Simulation summary

| Compound | Symmetry | Functional | Result |
|---|---|---|---|
| K3Ag3As2 | R-3m | DFT-PBEsol | conventional cell volume (hexagonal axes) 643.1 Å³; number of atoms in the cell 24 |
| Ta2VRh3Ni6 | C2/m | DFT-r2SCAN | cell volume (24 atoms) 301.0 Å³ |
| Ni₃PO₇ | R3m | PBE+U | unit cell volume (hexagonal axes) 385.8 Å³; number of formula units Z 3 |
| LiTiRhSn | F-43m | PET-OMat-S (machine-learned potential) | unit cell volume 249.9 Å³; number of formula units Z 4; volume per atom 15.62 Å³ |
| Na2VI3F | Immm | PET-OMat-S (machine-learned potential) | cell volume V (14 atoms) 417.5 Å³ |
| RbTiCdAs₂ | Pnma | DFT-r2SCAN | unit-cell volume 530.0 Å³; number of atoms in the cell 20 |
| zinc(II) sulfide (ZnS) | P6₂22 | PET-OMAD-S (machine-learned potential) | unit-cell volume (Z = 3) 104.0 Å³; volume per atom 17.34 Å³ |
| Ag₂Au₂Sn | Cm | DFT-PBEsol | conventional cell volume (Z = 2) 179.2 Å³ |